Computed values

dinickel silicide (001) [Pnma]/lanthanum copper oxyselenide (100) [P4/nmm] stack / r2SCAN+rVV10 / minimum interfacial distance 1.71 angstrom / interface dipole barrier 1.04 eV
ordered Hf$_{3}$Al$_{0.5}$Ga$_{0.5}$N in No. 38, +1.6% strain along [001], no Poisson relaxation / BEEF-vdW / calculated bandgap 0.00 eV
BiCa$_{2}$SbO$_{6}$ in No. 146 / r2SCAN shifted to the HSE06 gap / static refractive index n(0) 2.07 / electronic dielectric constant 4.28 / real refractive index (589 nm) 2.14 / long-wavelength birefringence 0.026 / birefringence at 589 nm 0.022 / Abbe coefficient 20
K2MgP2S6 in P21/c / r2SCAN+rVV10 / formation energy per atom -1.04 eV atom⁻¹
Sr2Pd6Ge in C2/m, interstitial B / DFT-r2SCAN / single-atom boron binding energy in the host 0.06 eV / excess volume of the cell with one added B atom over the pristine cell 15.1 Å3 / ΔM$_{tot}$ of the cell on adding one B atom 0.00 Bohr magnetons
PdK$_{2}$Se$_{2}$ in No. 71, electron transport / r2SCAN with spin–orbit coupling (remark: The undoped crystal's own electrons and holes change the coefficient by 10 μV/K or more up to 10¹⁸ per cm³ at 900 K, and the second set's often at heavier doping and lower temperature too. Those values hang on the gap, and on giving electrons and holes the same relaxation time. r2SCAN usually makes a gap too narrow. HSE06 gives these bands a gap of 1.62 eV) / Seebeck coefficient α for a doping density of 1e+18/cm³ at 600 K -676 uV/K / Seebeck coefficient α for a doping density of 1e+19/cm³ at 600 K -478 uV/K / Seebeck coefficient α for a doping density of 1e+20/cm³ at 600 K -281 uV/K / Seebeck coefficient α for a doping density of 1e+21/cm³ at 600 K -94 uV/K
barium titanate (010) [Amm2]/ruthenium monosilicide (110) [P2$_{1}$3] stack / r2SCAN+rVV10 / interfacial work of separation 1.77 J/m² / minimum interfacial distance 1.66 angstrom / interface dipole barrier -1.44 eV
WNiO$_{4}$ in No. 14 / r2SCAN+U shifted to the HSE06 gap / calculated excess of the optical onset over the energy gap 0.63 eV / E$_{onset}$ (direct absorption, α = 10/μm) 3.35 eV / direct absorption coefficient at 589 nm 0.21 per μm / ideal PCE at 0.5 μm absorber thickness (direct transitions only) 12.2 %
TaNb4Mo5 in P4/mmm, (110) surface, ending in TaNb4Mo5 over TaNb4Mo5 / DFT-r2SCAN / workfunction 4.52 eV
LaAu2ZnGa in F222 / DFT-r2SCAN / density of states within about 0.4 eV of the Fermi energy 0.572 states/eV per atom
PdGeS3 in C2/m, Ga on Ge's site / r2SCAN+rVV10, against HSE06's band edges / distance of the deepest charge transition level from the closer band edge 0.36 eV / donor ionization energy 1.87 eV / dopant acceptor level above the VBM 0.36 eV
CaZrAl4 in F-43m / DFT-r2SCAN / V/N 19.1 A^3/atom
BaMn$_{2}$P$_{4}$O$_{14}$ in No. 2 / r2SCAN+U / per-atom electron population of the occupied Ba(5p) states 6.0 / DOS-weighted average of E − E$_{VBM}$ over occupied Ba 5p states -11.00 eV / per-atom electron population of the occupied Mn(3d) states 4.8 / DOS-weighted average of E − E$_{VBM}$ over occupied Mn 3d states -3.50 eV / per-atom electron population of the occupied P(3p) states 1.1 / DOS-weighted average of E − E$_{VBM}$ over occupied P 3p states -5.85 eV
AgBSe2 in I-42d / DFT-r2SCAN / electronic dielectric constant 8.06 / ionic part of the relative permittivity 2.22 / index of refraction (n) 2.84 / birefringence 0.136 / sub-gap reflectivity R 0.230 / α$_{e}$ 12.8 Å³ per formula unit
TmHoNa$_{2}$S$_{4}$ in No. 10 / DFT-HSE06 (remark: 4f levels left out) / calculated bandgap 3.24 eV
In$_{3}$Zr$_{2}$Hf$_{3}$ in No. 47 / DFT-r2SCAN / average Bader volume of Hf 20.2 Å3 / average Bader volume of Zr 18.5 Å3 / average Bader volume of In 25.7 Å3